Simulation summary

Compound  Space group  Method  Optical dielectric constant (real part, 633 nm)  Imaginary dielectric function ε_2(633 nm)
Zr₆RhAs₂  P-62m, #189  r2SCAN meta-GGA  -1.1  21
EuZn  Pm-3m  r2SCAN meta-GGA  -3.3  11
Mg₇Ag₂Ga  P3m1, #156  r2SCAN meta-GGA  -17  31
BaC8  P6/mmm  r2SCAN meta-GGA  -4.6  2.7
Sc₄Pd₂AgAu  R-3m, #166  r2SCAN meta-GGA  -4.5  5.4
SrAl₃Si  I4mm, #107  r2SCAN meta-GGA  8.5  25
YbCrMnP2  I-4m2  r2SCAN meta-GGA  5.5  14
CaCoP  C2/m, #12  r2SCAN meta-GGA  0.33  12
Sc₄SnSbN₂  P-6m2, #187  r2SCAN meta-GGA  -2.4  11
Sr₂Pd₂Bi  C2/c, #15  r2SCAN+rVV10  2.3  13
BiPd₂O₄  I4₁/a, #88  r2SCAN meta-GGA  6.0  5.7
La2AgZn6  Fm-3m  r2SCAN meta-GGA  -15  20
Y₄CuGe₈  Pmm2, #25  r2SCAN meta-GGA  -1.5  18
MgAg₆Sn₂  P4₂/mnm, #136  r2SCAN meta-GGA  -15  19
PuIr₃B₂  P6/mmm, #191  r2SCAN meta-GGA  5.4  18
Ag₆ZnSb  P-1, #2  r2SCAN meta-GGA  -12  21
YPt2In  Amm2  r2SCAN meta-GGA  -6.0  19
Y₂Ni₃PtP₄  P-4m2, #115  r2SCAN meta-GGA  2.6  19
ordered Nb₂W₂.₅Mo₀.₅  P4/mmm, #123  r2SCAN meta-GGA  -3.5  23
V₆AlSb  Pm-3, #200  r2SCAN meta-GGA  -1.0  31
MgNiAu₆  P4/mmm, #123  r2SCAN meta-GGA  -13  12
BaPtCuIn₅  Imm2, #44  r2SCAN meta-GGA  -12  26
Ag₄AuAl  Cmmm, #65  r2SCAN meta-GGA  -17  6.1
Sr2AgAu3Zn4  P-4m2  r2SCAN meta-GGA  -13  14